Computed values

scheelite-type lead tungsten oxide (No. 88) by DFT-r2SCAN → reciprocal of the direction-averaged inverse hole effective mass 1.424 m₀
titanium orthosilicate (No. 119) by PBEsol+U (remark: doubtful) → reciprocal of the direction-averaged inverse hole effective mass 1.611 m₀
ZnHgS2 (No. 26) by DFT (LDA) → reciprocal of the direction-averaged inverse hole effective mass 0.185 m₀
Pb4GeTe5 (No. 79) by optB88-vdW (remark: doubtful) → reciprocal of the direction-averaged inverse hole effective mass 0.169 m₀
Zn3Hg2Cd3S8 (No. 156), ε = -1.5% along [0001], all other strain components zero by DFT-r2SCAN → reciprocal of the direction-averaged inverse hole effective mass 0.389 m₀, strain-induced change in total energy 2.203 meV/atom, uniaxial normal stress (compression negative) -1.816 GPa
Cd4Zn2Se3Te3 (No. 8) by GLLB-SC → reciprocal of the direction-averaged inverse hole effective mass 0.209 m₀
WSrS4 (No. 88) by vdW-DF2 → reciprocal of the direction-averaged inverse hole effective mass 1.609 m₀
Sc2Sr3O6 (No. 139) by DFT-r2SCAN → reciprocal of the direction-averaged inverse hole effective mass 1.300 m₀
PbCaSeS (No. 99) by DFT-PBEsol → reciprocal of the direction-averaged inverse hole effective mass 0.095 m₀, GH 31.79 GPa, Hill-averaged Young's modulus 80.29 GPa, elastic tensor component C11 99.41 GPa, elastic tensor component C12 52.10 GPa
Cs2SiS3 (No. 12), ε = +3% along [100], all other strain components zero by DFT-r2SCAN (remark: doubtful) → reciprocal of the direction-averaged inverse hole effective mass 2.358 m₀
C4H3OsO4P (No. 9), fixed C4H3FeO4P cell by rVV10 (remark: doubtful: two programs disagree under rVV10) → reciprocal of the direction-averaged inverse hole effective mass 3.668 m₀
AlLaSiO5 (No. 15) by TASK (remark: doubtful) → reciprocal of the direction-averaged inverse hole effective mass 3.272 m₀
InKP2S7 (No. 5), at 1 gigapascals by DFT-PBEsol (remark: doubtful) → reciprocal of the direction-averaged inverse hole effective mass 1.205 m₀
Y2C3N6 (No. 12) by DFT-r2SCAN (remark: doubtful) → reciprocal of the direction-averaged inverse hole effective mass 1.562 m₀
InCsBr2 (No. 15) by DFT-r2SCAN → reciprocal of the direction-averaged inverse hole effective mass 0.708 m₀
SbAsS2F2 (No. 31) by DFT (LDA) → reciprocal of the direction-averaged inverse hole effective mass 0.956 m₀
SnSc2ZnN4 (No. 6), fixed ZnGa2SnN4 cell by DFT-PBEsol → reciprocal of the direction-averaged inverse hole effective mass 1.093 m₀
TlAgTe (No. 129) by DFT-PBEsol (remark: doubtful) → reciprocal of the direction-averaged inverse hole effective mass 0.391 m₀
Sr2BaO3 (No. 15) by DFT-PBEsol → reciprocal of the direction-averaged inverse hole effective mass 1.594 m₀, GH 49.42 GPa, Hill-averaged Young's modulus 124.5 GPa, max. Γ phonon freq. (computed cell) 414.5 cm^-1, E − E(Immm ordering) -0.551 meV/atom, νH 0.260
LiScNiSi (F-43m) by TASK → reciprocal of the direction-averaged inverse hole effective mass 0.363 m₀
Mg2Hg3SeSTe3 (C2221) by DFT-PBEsol → reciprocal of the direction-averaged inverse hole effective mass 0.228 m₀
KClF2 (R-3m) by DFT (LDA) (remark: doubtful) → reciprocal of the direction-averaged inverse hole effective mass 3.180 m₀
C8H18N2O4 (No. 12), at 4 gigapascals by r2SCAN+D3(BJ) (remark: doubtful) → reciprocal of the direction-averaged inverse hole effective mass 1.845 m₀
SrB2S4 (Cccm) by mBJ (remark: doubtful) → reciprocal of the direction-averaged inverse hole effective mass 0.901 m₀
ZnCs2GeTe4 (No. 121) by DFT-r2SCAN → reciprocal of the direction-averaged inverse hole effective mass 0.558 m₀
TaHfAlO6 (No. 102), fixed AlGeTaO6 cell by DFT-PBEsol → reciprocal of the direction-averaged inverse hole effective mass 1.842 m₀
tetragonal silver gallium disulfide by DFT-PBEsol → reciprocal of the direction-averaged inverse hole effective mass 0.352 m₀, GH 21.45 GPa, Hill-averaged Young's modulus 58.56 GPa, elastic tensor component C11 93.70 GPa, elastic tensor component C12 64.95 GPa, elastic tensor component C13 62.34 GPa; vs experiment: shear modulus 19 GPa, Young's modulus 52 GPa, C11 87.9 GPa (tetragonal, single crystal, 298 K), C12 58.4 GPa (chalcopyrite, Brillouin scattering), C13 59.2 GPa (chalcopyrite, Brillouin scattering)
ZrHfSr2O6 (No. 6) by r2SCAN+rVV10 (remark: doubtful) → reciprocal of the direction-averaged inverse hole effective mass 3.215 m₀
PtSn2S6 (No. 12), atomically thin sheet, 2 monolayers by r2SCAN+D3(BJ)+SOC → reciprocal of the direction-averaged inverse hole effective mass 0.517 m₀
Sc4Pb3O9 (No. 166) by DFT (LDA) → reciprocal of the direction-averaged inverse hole effective mass 1.711 m₀
BaKSb (No. 216) by DFT-PBEsol (remark: doubtful) → reciprocal of the direction-averaged inverse hole effective mass 1.048 m₀
gallium orthotantalate (No. 65) by DFT (LDA) → reciprocal of the direction-averaged inverse hole effective mass 1.695 m₀, GH 105.5 GPa, Hill-averaged Young's modulus 274.2 GPa, νH 0.300, isotropic aggregate VP 6.716 km s⁻¹